Compound	Space group	Functional	Result
triclinic C2 Cl4 N2	P-1	r²SCAN+D4	unit cell volume 159.9 Å³; number of formula units Z 1; volume per atom 19.99 Å³
K2HgBr3Cl	Cm	DFT-r2SCAN	unit cell volume 461.4 Å³; number of formula units Z 2
hexagonal Cd4 Li1 Sr1	P6/mmm	DFT-r2SCAN	unit cell volume (6 atoms) 153.5 Å³; volume per atom 25.59 Å³
B-type samarium oxide	-	B3LYP	unit cell volume (Z = 6) 462.3 Å³
wolframite-type gallium tantalate	-	DFT-r2SCAN	unit cell volume (Z = 2) 128.0 Å³
Y2FePt3Si4	P-4m2	DFT-PBEsol	unit cell volume (10 atoms) 162.7 Å³
monoclinic calcium nitride	C2/m	DFT-r2SCAN	unit cell volume 513.6 Å³; number of formula units Z 6; volume per atom 17.12 Å³
Cu4CdZnSn2S8	P-42m	DFT-HSE06	unit cell volume 333.8 Å³; number of formula units Z 1
orthorhombic Ag1 C1 Y3	Pnma	DFT-r2SCAN	unit cell volume (20 atoms) 467.2 Å³
orthorhombic Mo1 Ta1 V1	Imma	DFT-r2SCAN	unit cell volume 191.0 Å³; number of atoms in the cell 12; volume per atom 15.92 Å³
tetragonal B1 Cu1 Ga1 Na1 O4	I-4	r²SCAN+D4	unit cell volume 159.1 Å³; number of atoms in the cell 16
triclinic C6H3N2SBr	P-1	r²SCAN+rVV10	unit cell volume 327.3 Å³; number of atoms in the cell 26
trigonal Cs1 Li3 S2	P-3m1	DFT-PBE	unit cell volume 204.0 Å³; number of formula units Z 1
hexagonal Co1 Hf3 Sb2 Sc3	P-62m	DFT-r2SCAN	unit cell volume 191.4 Å³; number of atoms in the cell 9
TaTiPt10	C2/m	EAM (force field)	unit cell volume 370.8 Å³; number of formula units Z 2
tetragonal Cu1 Ni1 Zr4	I422	DFT-HSE06	unit cell volume (12 atoms) 224.2 Å³